SevenNet-0 (machine-learned potential) gives NbTiO₄ in Cmmm a volume of the conventional unit cell (Z = 2) of 137.8 Å³ and a volume per atom of 11.48 Å³.
DFT (PBEsol) predicts that WRbO₃ in Pm-3m has a volume of the conventional unit cell of 62.30 Å³ and a number of formula units Z of 1.
PBE+D3(BJ) gives MgCd2ZnSe4 in P1 a volume of the conventional unit cell of 431.7 Å³ and a number of formula units Z of 2.
DFT (r2SCAN) predicts that RhNb₃ in Pm-3n has a volume of the conventional unit cell (Z = 2) of 136.4 Å³.
r2SCAN+rVV10 predicts that A15 SnNb₃ has a volume of the conventional unit cell (8 atoms) of 148.0 Å³.
DFT (PBEsol) gives CoSe in P6₃/mmc a volume of the conventional unit cell (Z = 2) of 55.73 Å³.
r2SCAN+rVV10 predicts that InSbSe₃ in P321 has a volume of the conventional unit cell (70 atoms) of 1919 Å³ and a volume per atom of 27.41 Å³.
DFT (PBE) gives B2 FeCo in Pm-3m a volume of the conventional unit cell of 22.95 Å³ and a number of atoms in the cell of 2.
PET-OMat-S+D3(BJ) (machine-learned potential) predicts that CaH2O2 in P-3m1 has a volume of the conventional unit cell (Z = 1) of 52.87 Å³.
hybrid DFT (HSE06) predicts that Co₃LaB₂ in P6/mmm has a volume of the conventional unit cell (6 atoms) of 66.65 Å³ and a volume per atom of 11.11 Å³.
DFT (r2SCAN) predicts that Cu3RuO5 in P2/m has a volume of the conventional unit cell of 196.2 Å³, a number of atoms in the cell of 18 and a volume per atom of 10.90 Å³.
r2SCAN+rVV10 gives IrLa₇I₁₂ in R-3 a volume of the conventional unit cell (hexagonal axes, 60 atoms) of 2465 Å³.
r2SCAN+rVV10 gives Ce₃LiK₄S₈ in R-3m a volume of the conventional unit cell (hexagonal axes) of 1262 Å³ and a number of formula units Z of 3.
DFT (PBEsol) gives Ti₃Zr₂Ge₄ in P2₁/c a volume of the conventional unit cell of 299.7 Å³, a number of formula units Z of 2 and a volume per atom of 16.65 Å³.
DFT (PBEsol) predicts that NiPt₆FeMn in Fmm2 has a volume of the conventional unit cell (Z = 4) of 502.5 Å³.
DFT (PBE) predicts that InHf₂C MAX phase in P6₃/mmc has a volume of the conventional unit cell (Z = 2) of 142.4 Å³.